First-principles data

Q: What does HSE06 give for Co5GaB2 (Immm) (remark: doubtful: it relaxed to a cell whose proportions differ from the given one's by over 8%)?
A: The net magnetic moment is 7.29 μB per formula unit.